Simulation summary

| formula | symmetry | case | functional | remark | result |
|---|---|---|---|---|---|
| C₈H₁₈N₃OP | P1̄ | - | r²SCAN+rVV10 | - | hole effective mass at 6 degrees from the crystallographic c direction 8.3 mₑ; m_h at 28° to the (100) plane normal 28 mₑ; hole effective mass m_h* at 2° to the [11̄0] axis 44 mₑ |
| IrSiSe | P2₁/c | - | r2SCAN | - | density 9.55 g/cm3; ΔE vs. competing phases -32 meV per atom; E_coh 5.41 eV/atom |
| MgSn₃Br₈ | C222 | - | r²SCAN+rVV10 shifted to the HSE06 gap | - | calculated absorption onset relative to the band gap 0.05 eV; direct absorption edge (α = 10 μm⁻¹) 2.05 eV; optical absorption coefficient for vertical transitions at a wavelength of 589 nm 12 per μm; ideal solar cell efficiency for a 0.5 μm thick absorber with direct absorption only 25.8 % |
| Zr₆AlC | R3̄ | - | mBEEF | - | calculated band gap 0.00 eV |
| ScZrTi₂Sb₂ | I4mm | 121Sb nuclear gamma resonance (NGR) spectrum | r2SCAN | - | ⟨δ⟩ relative to InSb 2.31 mm/s |
| BaAg(SO₄)₂ | C2/m | - | r2SCAN | - | average Bader charge of Ag 1.19 e; average Bader charge of Ba 1.74 e; average Bader charge of S 4.05 e; average Bader charge of O -1.38 e |
| LaCu₃Ni₄O₁₂ | Im3̄ | - | r²SCAN+U | - | B_0 198 GPa |
| CdAl₇ | Fm3̄m | - | r2SCAN | - | calculated band gap 0.00 eV |
| Zr₂NiSiP | P6₃/mmc | - | r2SCAN | - | plasma frequency 3.71 eV; root-mean-square Fermi velocity 4.25 ×10⁵ m/s; bulk resistivity × electron mean free path 15.4 ×10⁻¹⁶ Ω m²; lowest plasma frequency ω_p 3.47 eV; maximum plasma frequency 4.16 eV; resistivity × MFP along the best axis 13.1 ×10⁻¹⁶ Ω m² |
| HgMnAl4Se8 | P-4 | - | r²SCAN+rVV10 | - | E_above_hull 1 meV per atom; E_coh 3.82 eV/atom; density 4.70 g/cm3; DFT+SOC formation energy -0.902 eV/atom |
| MgI₂ | R3̄m | - | PBEsol+D3(BJ) | - | min. optical phonon freq. at Γ (imag. as negative) 68.67 cm^-1 |
| Sr2PdCuAs2 | P-6m2 | La substituting for Sr, 1 in 8 | r²SCAN+rVV10 | doubtful | substitution energy E_sub -0.78 eV |
| HP-clinoenstatite MgSiO₃ | - | O interstitial (Oᵢ), in the growth regime where the defect forms most readily | r²SCAN with HSE06 band edges | - | formation energy ΔE_f with the Fermi level at the center of the bandgap 3.18 eV |
| In₀.₄₃₇₅Al₀.₅₆₂₅As₀.₈₁₂₅P₀.₁₈₇₅–In₀.₅₆₂₅Al₀.₄₃₇₅As₀.₅P₀.₅ heterointerface, coherently strained to (001)-oriented InP | - | - | HSE06 + spin-orbit coupling | - | band offset CBM(In₀.₅₆₂₅Al₀.₄₃₇₅As₀.₅P₀.₅) − CBM(In₀.₄₃₇₅Al₀.₅₆₂₅As₀.₈₁₂₅P₀.₁₈₇₅) -0.020 eV; band offset VBM(In₀.₄₃₇₅Al₀.₅₆₂₅As₀.₈₁₂₅P₀.₁₈₇₅) − VBM(In₀.₅₆₂₅Al₀.₄₃₇₅As₀.₅P₀.₅) 0.067 eV; calculated E_g(In₀.₄₃₇₅Al₀.₅₆₂₅As₀.₈₁₂₅P₀.₁₈₇₅) 1.629 eV; calculated E_g(In₀.₅₆₂₅Al₀.₄₃₇₅As₀.₅P₀.₅) 1.675 eV |
| Cu3MgFe2O8 | R-3m | - | r²SCAN+U+rVV10 | - | largest atomic magnetic moment 3.70 Bohr magnetons; magnetization 0.41 T; Fermi-level spin polarization magnitude 100 %; energy of the lowest non-ferromagnetic order relative to the ferromagnetic state -193 meV per magnetic atom |
| Ta₄Ru₅Ge | P4/mmm | - | r2SCAN | - | density of electronic states at ε_F 0.71 per eV per atom |
| Li₂HgSiSe₄ | Pmn2₁ | - | r2SCAN | - | photon energy at which the absorption coefficient reaches 10 μm⁻¹ 2.551 eV; reflectivity R(λ = 589 nm) 24.01 %; n(589 nm) 2.920; imaginary refractive index (589 nm) 0.064; n(193 nm) 2.494; imaginary refractive index (193 nm) 1.366 |
| 9R-BaRuO3 | R-3m | neutral Ba vacancy, site 6c at 0 0 0.22, Ba-rich | r2SCAN | - | unrelaxed E_form 7.15 eV; change in net magnetic moment -1 Bohr magnetons |
| Au3AsTe4 | Pmn21 | - | HSE06 | without spin-orbit coupling | calculated band gap 0.06 eV |
| ordered K₀.₅Na₂.₅H₂F | Cmmm | - | r2SCAN | - | density 1.844 g/cm3; mean nearest-neighbour distance 2.347 Å; unit-cell edge length a 4.950 Å; unit cell dimension b 14.45 Å; length of lattice vector c 4.940 Å; mean interatomic distance between potassium and its 6 nearest neighbouring atoms 2.506 Å |
| Sr₂CoGaO₅ | Cmc2₁ | - | HSE06 | - | calculated smallest direct band-gap energy E_g,dir 3.31 eV |
| Ba₃InO | Pm3̄m | - | r²SCAN+rVV10 | - | ε_2 at 3 eV excluding the intraband (Drude) term 4.4; ε_2 at 5 eV excluding the intraband (Drude) term 3.3 |
| Ag₂CdSnS₄ | Pmn2₁ | - | r2SCAN | - | cell volume per atom 24.6 Å³/atom |
| TiGa₂ | Cmmm | - | r2SCAN | - | σ_abs/V for a small spherical nanoparticle in water at λ = 400–700 nm 12 μm²/μm³; σ_abs/V for a small spherical nanoparticle in water at λ = 700–1350 nm 4.9 μm²/μm³ |